P_Ge or P_Si at the Si$_{0.5}$Ge$_{0.5}$/Ge(001) heterointerface, 1.55×10¹⁴ cm⁻² by HSE06 (remark: the alloy is an ordered stand-in) -> segregation energy (from the interior of Ge) -0.21 eV, segregation energy (from the interior of Si0.5Ge0.5) 0.06 eV, partition energy (inside Si0.5Ge0.5 less inside Ge) -0.27 eV